Simulation summary

With DFT-r2SCAN, we obtain for Mg4SnS2Se3 [R-3m] a unit-cell volume (hexagonal axes) of 619.3 Å³ and a number of atoms in the cell of 30.